Calculated properties

Compound  Symmetry  Theory  Result
VTi4C5  I4/m  GGA-PBEsol  cell volume per atom 10 A^3/atom
Al2SiTe  I-42d  r2SCAN and r2SCAN+rVV10  static relative permittivity 12